{"formula": "Mn3Si", "sg": "R-3m", "xc": "r2SCAN", "conventional cell volume (hexagonal axes, 12 atoms) [Å³]": 143.8}
{"formula": "C3GeSi4", "sg": "P-43m, no. 215", "xc": "PBE", "cell volume [Å³]": 102.8, "number of atoms in the cell": 8}
{"formula": "Cr4Li2O13Si4", "sg": "P-1, no. 2", "xc": "r²SCAN+U", "unit-cell volume [Å³]": 522.6, "number of formula units Z": 2, "volume per atom [Å³]": 11.36}
{"formula": "K2NaAs", "sg": "P63/mmc", "xc": "r²SCAN+rVV10", "cell volume [Å³]": 253.2, "number of formula units Z": 2}